DFT (PBEsol) run on MoNiCu2 [P4mm], (110) surface, 9.1 Å film finished: E_vac − E_F = 4.5 eV
r2SCAN+U and HSE06 run on Ba4Mn3O7(BO3) [Amm2] finished: position of the strongest infrared absorption band = 300 cm-1, intensity of the strongest IR band = 2474 km/mol, total IR intensity = 18354 km/mol, highest polar longitudinal optical phonon frequency = 1323 cm-1
r2SCAN+rVV10 run on La4PtAsTe2 [P2/m] finished: C_abs/V of a small sphere in water (400–700 nm) = 8.8 μm²/μm³, C_abs/V of a small sphere in water (700–1350 nm) = 11 μm²/μm³
r2SCAN with HSE06 band edges run on Bi2O3 [P21/c], N on O's site, site 4e at 0.22 0.05 0.34 (remark: further charges may be stable) finished: luminescence band width at 300 K for capture of an electron by the defect with charge 0 = 0.47 eV
DFT (r2SCAN) run on Sc6Ir2O [P2_1/c] finished: B_0 = 96 GPa
HSE06 + spin-orbit coupling run on In0.1875Ga0.8125As0.75P0.25/In0.125Al0.875As0.125P0.875 heterojunction (substrate: GaAs(001)) finished: E_c(second layer) - E_c(first layer) = -0.0985 eV, E_v(first layer) - E_v(second layer) = 0.718 eV, calculated E_g(first layer) = 1.31 eV, calculated E_g(second layer) = 1.93 eV
DFT (r2SCAN) run on La2Ir4AuAs3 [P-4m2] finished: 5d-projected electron count per La site in the occupied bands = 2.2, occupied La 5d band center relative to the Fermi level = -3.16 eV, 4f-projected electron count per La site in the occupied bands = 0.2, occupied La 4f band center relative to the Fermi level = -2.07 eV, 5d-projected electron count per Ir site in the occupied bands = 8.0, occupied Ir 5d band center relative to the Fermi level = -3.14 eV
DFT (r2SCAN) run on La2RhPtZn4 [Amm2] finished: ΔE_f = -0.7 eV atom⁻¹
rev-vdW-DF2 run on CsAlSeS [Ama2] finished: mean atomic volume = 36 A^3/atom
DFT (r2SCAN) run on Mn3IrSi [P2_13] finished: average Bader charge of Mn = 0.56 e, average Bader charge of Ir = -2.07 e, average Bader charge of Si = 0.39 e
DFT (r2SCAN) run on AgCrSe2 [P-3m1] finished: mean Cr spin magnetic moment including the spin polarization it induces = 3 Bohr magnetons
r2SCAN+rVV10 run on Al4SbAs3 [P-43m] finished: mass density = 3.89 g/cm³, signed distance to the hull of all other phases (positive above) = 30 meV per atom, E_coh = 3.85 eV atom⁻¹